Computed values

compound & symmetry & case & functional & remark & result \\
\hline
orthorhombic ordered Mg0.5Zn0.5Se & Fdd2 & - & HSE06 & - & lattice parameter a 8.251 Å; unit cell dimension b 8.249 Å; cell parameter along the c axis 11.60 Å; volumetric mass density 4.166 g/cm^3; mean nearest-neighbour (NN) spacing 2.499 Å \\
hexagonal MnRuAs & P-62m & (0001)-oriented surface, Ru3As2-terminated, with Mn3As beneath and, on the other side, Mn3As-terminated, with Ru3As2 beneath & r2SCAN & - & average surface energy of the two slab faces 1.64 J/m^2; mean tensile surface stress averaged over in-plane directions -0.7 N/m \\
orthorhombic aluminum monoxide & Immm & - & HSE06 & - & theoretical smallest valence-to-conduction band gap at the same k-point 3.291 eV \\
tetragonal ThGeS & I4/mmm & holes & r2SCAN with spin–orbit coupling & The undoped crystal's own electrons and holes change the coefficient by 10 μV/K or more up to 10²¹ per cm³ at 300 K, up to 10²¹ at 600 K and up to 10²¹ at 900 K, and the second set's often at heavier doping and lower temperature too. Those values hang on the overlap, and on giving electrons and holes the same relaxation time. r2SCAN can close a real gap. HSE06 gives these bands no gap & thermopower S with 1e+19 carriers/cm³ at 600 K 53 μV K⁻¹; thermopower S with 1e+20 carriers/cm³ at 600 K 50 μV K⁻¹ \\